Computed values

The (100) surface plane of Ga4InAs2Sb3 (space group I-4m2) (t_film = 4.3 Å) was studied in HSE, where its surface electron affinity equals 3.9 eV.

The (10-11) surface plane of Gd4Ba3O9 (space group R32) (top layer O, then BaO, from the bulk band edges) was studied in r²SCAN, where its surface electron affinity equals 0.9 eV.

A 2D sheet of FeOCl was studied in HSEsol (remark: not the ground state; doubtful: this k-mesh is coarse for a metal), where its electron affinity equals 5.9 eV.

The (11-20) surface plane of VSe (space group P63/mmc) (top layer Se, then V, from the bulk band edges) was studied in r²SCAN, where its surface electron affinity equals 3.6 eV.

The (101) surface plane of MoLu2O6 (space group I-42m) (t_film = 7.7 Å) was studied in r²SCAN, where its surface electron affinity equals 3.1 eV.

Within r²SCAN, the (100) surface plane of Cd4MgS3Te2 (space group I-4m2) (t_film = 4.3 Å) is found to have a surface electron affinity of 3.7 eV.

Within vdW-DF2, a neutral S vacancy (next to 1 S) in a sheet of AsS2 (30-atom cell) is found to have an electron affinity of 4.1 eV.

The (210) surface plane of luzonite-type Ga3InAs4 (top layer As, then InGa, from the bulk band edges) was studied in HSE, where its surface electron affinity equals 3.8 eV.

Within r²SCAN, the (01-12) surface plane of Zr3Tl2OF12 (space group R-3m) (top layer 2 F, then Zr, F, TlF2 and 3 F, from the bulk band edges) is found to have a surface electron affinity of 3.4 eV.

Experiment gives ZrO2 (phase not stated) a surface electron affinity of 2.4 eV. Within HSE, the (211) surface plane of cubic ZrO2 (space group Fm-3m) (top layer a half-occupied layer of ZrO2, then ZrO2, from the bulk band edges) is found to have a surface electron affinity of 2.3 eV.

Within SG4, the (010) surface plane of Lu2S2Te (space group Immm) (t_film = 10.4 Å) is found to have a surface electron affinity of 3.5 eV.

The (011) surface plane of Rb2C6O4Br2·2H2O (space group P21/c) (top layer H, then Rb, from the bulk band edges) was studied in HSE, where its surface electron affinity equals 2.6 eV.

The (001) surface of Li4UO5 (space group I4/m) (ending in Li4UO5 over Li4UO5, from the bulk band edges) was studied in r²SCAN, where its surface electron affinity equals 2.7 eV.

Within r²SCAN, a thin (001)-oriented layer of Ce2S3 (approximately 8 Å thick, with Te on the outermost S sites) is found to have an electron affinity of 4.2 eV.

Within HSE, the (103) surface plane of Ca2YW2O12As (space group I41/a) (top layer Ca2YO2, then O, from the bulk band edges) is found to have a surface electron affinity of 1.7 eV.

The (011) surface plane of Au2ZnF8 (space group P21/c) (top layer F, then F, Au, F and F, from the bulk band edges) was studied in r²SCAN, where its surface electron affinity equals 7.3 eV.

The (20-1) surface of CuBSeS (space group Cc) (ending in Se over B, from the bulk band edges) was studied in r²SCAN, where its surface electron affinity equals 3.3 eV.

Within r2SCAN+rVV10, the (010) surface plane of Sn2CaF6 (space group P-1) (top layer F, then SnF, from the bulk band edges) is found to have a surface electron affinity of 2.6 eV.

The (100) surface plane of PtFr2H2 (space group I4/mmm) (t_film = 8.8 Å) was studied in HSE, where its surface electron affinity equals 1.3 eV.

Within r2SCAN+rVV10, the (10-1) surface plane of CaSr5Te6 (space group C2/m) (top layer CaSr5Te6, then CaSr5Te6, from the bulk band edges) is found to have a surface electron affinity of 2.6 eV.

The (100) surface of Ba2CdSb2 (space group Cmc21) (9.7 Å film) was studied in HSE, where its surface electron affinity equals 2.7 eV.

The (001) surface plane of PdSe2O6 (space group P21/c) (top layer O, then Se, from the bulk band edges) was studied in r²SCAN, where its surface electron affinity equals 5.5 eV.

The (001) surface plane of V2MnAg2SrO8 (space group C2/c) (top layer a half-occupied layer of SrO2, then V, from the bulk band edges) was studied in HSE, where its surface electron affinity equals 2.3 eV.

Within HSE, the (110) surface plane of Ga2Cu2Te3Se (space group C2) (top layer Cu, then Te and Cu, from the bulk band edges) is found to have a surface electron affinity of 3.8 eV.